Rb$_{3}$Ti$_{3}$Te$_{11}$ in P2$_{1}$/c was studied in r2SCAN+rVV10, where its energy above hull equals 0.0 meV/atom, its cohesive energy equals 3.47 eV/atom, its density equals 5.05 g/cm³ and its formation energy with spin-orbit coupling equals -0.833 eV/atom.

Y$_{2}$Zn$_{2}$Al in P4/mbm was studied in r2SCAN meta-GGA, where its density of states within about 0.2 eV of the Fermi level equals 0.808 states/eV per atom.

Within HSE06+SOC, SrTa$_{2}$N$_{4}$ in Cmcm is found to have a undoped conductivity over relaxation time (600 K) of 9.7e-05 ×10¹⁸ per Ω m s and a undoped conductivity over relaxation time (900 K) of 0.0080 ×10¹⁸ per Ω m s.

ScHfGa$_{3}$ in Cmcm was studied in r2SCAN meta-GGA, where its states at the Fermi level per eV per atom of its element (Sc 3d) equals 0.66, its states at the Fermi level per eV per atom of its element (Hf 5d) equals 0.72, its states at the Fermi level per eV per atom of its element (Ga 4s) equals 0.016 and its states at the Fermi level per eV per atom of its element (Ga 4p) equals 0.17.